r2SCAN+rVV10 run on LiCuCdSiSe2S2 in C2, No. 5 finished: magnetic moment = 0.00 μB/formula unit
LDA run on V-Ru-Ir-Ga compound VRuIrGa in F-43m, No. 216 finished: magnetic moment = 0.81 μB/formula unit
r2SCAN+rVV10 run on InNbF8 (indium niobium fluoride) in P-1, No. 2 finished: magnetic moment = 0.00 μB/formula unit
r2SCAN+rVV10 run on Pt3Hf2SnS12 in C2/m finished: magnetic moment = 0.00 μB/formula unit
r2SCAN+rVV10 run on Fe2Re4O16(S2)·12H2O in P-1, No. 2 finished: magnetic moment = 0.00 μB/formula unit
r2SCAN+D4 run on Cu2IBr in Pnma, No. 62 finished: magnetic moment = 0.00 μB/formula unit
r2SCAN run on PbPdIrO6 (lead palladium iridium oxide) in P-31c, No. 163 finished: magnetic moment = 0.00 μB/formula unit
r2SCAN+rVV10 run on NaTl2CuSiTe4 in Ima2, No. 46 finished: magnetic moment = 0.00 μB/formula unit